| crystal | space group | method | result |
|---|---|---|---|
| GaAlSbBi | Cm | PET-MAD-S 1.6 (machine-learned potential) | unit cell volume (Z = 2) 245.8 Å³; volume per atom 30.72 Å³ |
| rhombohedral GdBaS₂ | R-3m, rhombohedral | PET-OMat-S (machine-learned potential) | unit cell volume (hexagonal axes, Z = 3) 323.0 Å³ |
| trigonal Rh₂Ru | P-3m1, trigonal | DFT (PBEsol) | unit cell volume 40.36 Å³; number of atoms in the cell 3 |
| B2 RbI | - | DFT (PBE) | unit cell volume 90.46 Å³; number of atoms in the cell 2 |
| monoclinic Mn₂K₂O₃ | P2₁/c, monoclinic | PBE+U | unit cell volume 235.2 Å³; number of atoms in the cell 14 |
| Y3Pt2Ga9 | Immm | DFT (r2SCAN) | unit cell volume 511.8 Å³; number of atoms in the cell 28; volume per atom 18.28 Å³ |
| rhombohedral AlAgAu | R3m, rhombohedral | PET-OMat-S (machine-learned potential) | unit cell volume (hexagonal axes, Z = 3) 156.6 Å³; volume per atom 17.40 Å³ |
| orthorhombic ZnCuKF₆ | Imma, orthorhombic | DFT (r2SCAN) | unit cell volume (Z = 4) 519.8 Å³ |
| In3Nb2O4 | P-3m1 | r²SCAN+rVV10 | unit cell volume (Z = 1) 132.3 Å³ |
| orthorhombic Mo₆TaZr | Amm2, orthorhombic | HSEsol | unit cell volume 255.5 Å³; number of atoms in the cell 16 |
| Al2BPAs2 | P3m1 | DFT (PBEsol) | unit cell volume 113.7 Å³; number of atoms in the cell 6 |
| rhombohedral AlZr₂N | R-3m, rhombohedral | MS-B86bl | unit cell volume (hexagonal axes, 12 atoms) 198.3 Å³ |
| Ga2AlBAs4 | P3m1 | OFR2 | unit cell volume (Z = 1) 163.1 Å³ |
| rock-salt KBr | Fm-3m | r²SCAN+rVV10 | unit cell volume (8 atoms) 280.4 Å³ |
| orthorhombic PbGe₃Se₄ | Pmn2₁, orthorhombic | r²SCAN+rVV10 | unit cell volume 399.7 Å³; number of atoms in the cell 16; volume per atom 24.98 Å³ |
| rhombohedral Cs₆OBr₄ | R-3c, rhombohedral | r²SCAN+rVV10 | unit cell volume (hexagonal axes, 66 atoms) 2739 Å³; volume per atom 41.50 Å³ |
| Li2TiSnO5 | P4/nmm | hybrid DFT (HSE06) | unit cell volume (18 atoms) 213.8 Å³ |
| monoclinic La₂NSeF | C2/m, monoclinic | DFT (PBEsol) | unit cell volume 428.8 Å³; number of atoms in the cell 20 |
| tetragonal CoPdFeMn | P4mm, tetragonal | PET-OMat-S (machine-learned potential) | unit cell volume (4 atoms) 53.02 Å³ |
| tetragonal Be₁₀MgC₄N₂ | P-4m2, tetragonal | DFT (r2SCAN) | unit cell volume 123.9 Å³; number of formula units Z 1 |
| tetragonal Os₂BaAs₂ | I4/mmm, tetragonal | r²SCAN+rVV10 | unit cell volume 213.3 Å³; number of formula units Z 2 |
| Mn2FeVO6 | P4/mmm | DFT (PBEsol) | unit cell volume 102.2 Å³; number of formula units Z 1 |
| tetragonal AgMg₂EuSi | I4mm, tetragonal | DFT (r2SCAN) | unit cell volume 225.3 Å³; number of atoms in the cell 10 |
| TiGeTe6 | C2/m | r²SCAN+rVV10 | unit cell volume 996.2 Å³; number of atoms in the cell 32 |